1. C13H6F4O4Te in P2_12_12_1, orthorhombic: rVV10 conventional cell volume 1260 Å³, number of formula units Z 4
2. Sn6Ge3Si5 in R3m, rhombohedral: PET-OMAD-S (machine-learned potential) conventional cell volume (hexagonal axes) 1110 Å³, number of atoms in the cell 42, volume per atom 26.43 Å³
3. BN in F-43m: PET-MAD-S 1.6 (machine-learned potential) conventional cell volume 46.84 Å³, number of atoms in the cell 8, volume per atom 5.856 Å³
4. AgCl3 in R-3m: PBEsol0 conventional cell volume (hexagonal axes, Z = 3) 309.4 Å³
5. Ca4S3Se in P4/mmm, tetragonal: r2SCAN meta-GGA conventional cell volume 190.9 Å³, number of formula units Z 1
6. BaTi4O9 in Pmmn, orthorhombic: r²SCAN+rVV10 conventional cell volume 345.8 Å³, number of atoms in the cell 28, volume per atom 12.35 Å³
7. NbW4MoC6 in P-6m2, hexagonal: DFT (PBEsol) conventional cell volume 125.0 Å³, number of formula units Z 1, volume per atom 10.42 Å³
8. InGaAlAs3 in C222_1, orthorhombic: r2SCAN meta-GGA conventional cell volume 589.0 Å³, number of atoms in the cell 24
9. SrCaRhP in Amm2: r2SCAN meta-GGA conventional cell volume 193.8 Å³, number of formula units Z 2
10. MgSb2F8 in C2/m, monoclinic: r²SCAN+rVV10 conventional cell volume 319.4 Å³, number of formula units Z 2
11. CoPt2Te4 in C2/m, monoclinic: r²SCAN+rVV10 conventional cell volume (14 atoms) 312.2 Å³
12. V5Ga3 in I-4m2, tetragonal: DFT (PBEsol) conventional cell volume 214.2 Å³, number of atoms in the cell 16, volume per atom 13.39 Å³
13. BaAuH in P-6m2, hexagonal: r²SCAN+rVV10 conventional cell volume (Z = 1) 75.84 Å³
14. NbSi5C6 in P3m1: PET-OMat-S (machine-learned potential) conventional cell volume 133.6 Å³, number of atoms in the cell 12
15. TaNi3 in P2_1/m, monoclinic: BEEF-vdW conventional cell volume 200.3 Å³, number of atoms in the cell 16
16. ordered Ga0.75Al0.25N in Cm, monoclinic: DFT-LDA conventional cell volume 174.1 Å³, number of atoms in the cell 16